Calculated properties

With r²SCAN, we obtain for CrFeP (Pnma) a vibrational contribution to the free energy at 50 K of 55 meV atom⁻¹, a vibrational contribution to the free energy at 100 K of 54 meV atom⁻¹, a vibrational contribution to the free energy at 200 K of 46 meV atom⁻¹, a vibrational contribution to the free energy at 298 K of 29 meV atom⁻¹, a vibrational contribution to the free energy at 600 K of -61 meV atom⁻¹ and a vibrational contribution to the free energy at 1000 K of -237 meV atom⁻¹.
Calculations on NdOsSi3 (I4mm) with r²SCAN yield a vibrational contribution to the free energy at 50 K of 40 meV atom⁻¹, a vibrational contribution to the free energy at 100 K of 37 meV atom⁻¹, a vibrational contribution to the free energy at 200 K of 21 meV atom⁻¹, a vibrational contribution to the free energy at 298 K of -4 meV atom⁻¹, a vibrational contribution to the free energy at 600 K of -124 meV atom⁻¹ and a vibrational contribution to the free energy at 1000 K of -341 meV atom⁻¹.
Calculations on ordered AgCd$_{0.5}$Zn$_{1.5}$GaS$_4$ (P1) with r²SCAN yield a vibrational contribution to the free energy at 50 K of 36 meV atom⁻¹, a vibrational contribution to the free energy at 100 K of 32 meV atom⁻¹, a vibrational contribution to the free energy at 200 K of 13 meV atom⁻¹, a vibrational contribution to the free energy at 298 K of -16 meV atom⁻¹, a vibrational contribution to the free energy at 600 K of -147 meV atom⁻¹ and a vibrational contribution to the free energy at 1000 K of -378 meV atom⁻¹.
Calculations on Ho$_2$Sn$_2$O$_7$ (Fd-3m) with r²SCAN yield a vibrational contribution to the free energy at 50 K of 64 meV atom⁻¹, a vibrational contribution to the free energy at 100 K of 62 meV atom⁻¹, a vibrational contribution to the free energy at 200 K of 52 meV atom⁻¹, a vibrational contribution to the free energy at 298 K of 34 meV atom⁻¹, a vibrational contribution to the free energy at 600 K of -57 meV atom⁻¹ and a vibrational contribution to the free energy at 1000 K of -233 meV atom⁻¹.
Calculations on MgFeCr$_4$O$_8$ (Cm) with r2SCAN+U yield a vibrational contribution to the free energy at 50 K of 76 meV atom⁻¹, a vibrational contribution to the free energy at 100 K of 75 meV atom⁻¹, a vibrational contribution to the free energy at 200 K of 70 meV atom⁻¹, a vibrational contribution to the free energy at 298 K of 58 meV atom⁻¹, a vibrational contribution to the free energy at 600 K of -13 meV atom⁻¹ and a vibrational contribution to the free energy at 1000 K of -161 meV atom⁻¹.
Calculations on K$_2$Cd$_2$O$_3$ (P2$_1$/c) with r²SCAN yield a vibrational contribution to the free energy at 50 K of 39 meV atom⁻¹, a vibrational contribution to the free energy at 100 K of 34 meV atom⁻¹, a vibrational contribution to the free energy at 200 K of 16 meV atom⁻¹, a vibrational contribution to the free energy at 298 K of -13 meV atom⁻¹, a vibrational contribution to the free energy at 600 K of -142 meV atom⁻¹ and a vibrational contribution to the free energy at 1000 K of -371 meV atom⁻¹.
Calculations on Cu2HgSiSe3S (Cm) with r²SCAN yield a vibrational contribution to the free energy at 50 K of 31 meV atom⁻¹, a vibrational contribution to the free energy at 100 K of 25 meV atom⁻¹, a vibrational contribution to the free energy at 298 K of -31 meV atom⁻¹, a vibrational contribution to the free energy at 600 K of -175 meV atom⁻¹ and a vibrational contribution to the free energy at 1000 K of -426 meV atom⁻¹.
With r2SCAN+rVV10, we obtain for TlErSe$_2$ (R-3m) a vibrational contribution to the free energy at 50 K of 17 meV atom⁻¹, a vibrational contribution to the free energy at 100 K of 9 meV atom⁻¹, a vibrational contribution to the free energy at 200 K of -22 meV atom⁻¹, a vibrational contribution to the free energy at 298 K of -64 meV atom⁻¹, a vibrational contribution to the free energy at 600 K of -240 meV atom⁻¹ and a vibrational contribution to the free energy at 1000 K of -532 meV atom⁻¹.
With r²SCAN, we obtain for ordered Rb$_{0.5}$Li$_{0.5}$F (C2/c) a vibrational contribution to the free energy at 50 K of 46 meV atom⁻¹, a vibrational contribution to the free energy at 100 K of 43 meV atom⁻¹, a vibrational contribution to the free energy at 200 K of 26 meV atom⁻¹, a vibrational contribution to the free energy at 298 K of 0.0 meV atom⁻¹, a vibrational contribution to the free energy at 600 K of -119 meV atom⁻¹ and a vibrational contribution to the free energy at 1000 K of -334 meV atom⁻¹.
Calculations on BaRhIrO$_6$ (P312) with r²SCAN yield a vibrational contribution to the free energy at 50 K of 65 meV atom⁻¹, a vibrational contribution to the free energy at 100 K of 62 meV atom⁻¹, a vibrational contribution to the free energy at 200 K of 50 meV atom⁻¹, a vibrational contribution to the free energy at 298 K of 31 meV atom⁻¹, a vibrational contribution to the free energy at 600 K of -63 meV atom⁻¹ and a vibrational contribution to the free energy at 1000 K of -244 meV atom⁻¹.
Calculations on AuTiF$_6$ (P-1) with r2SCAN+U+rVV10 yield a vibrational contribution to the free energy at 50 K of 50 meV atom⁻¹, a vibrational contribution to the free energy at 100 K of 47 meV atom⁻¹, a vibrational contribution to the free energy at 200 K of 31 meV atom⁻¹, a vibrational contribution to the free energy at 298 K of 7 meV atom⁻¹, a vibrational contribution to the free energy at 600 K of -105 meV atom⁻¹ and a vibrational contribution to the free energy at 1000 K of -312 meV atom⁻¹.
Calculations on Ni2MnSnO6 (R3) with r2SCAN+U yield a vibrational contribution to the free energy at 50 K of 70 meV atom⁻¹, a vibrational contribution to the free energy at 100 K of 70 meV atom⁻¹, a vibrational contribution to the free energy at 200 K of 63 meV atom⁻¹, a vibrational contribution to the free energy at 298 K of 50 meV atom⁻¹, a vibrational contribution to the free energy at 600 K of -27 meV atom⁻¹ and a vibrational contribution to the free energy at 1000 K of -183 meV atom⁻¹.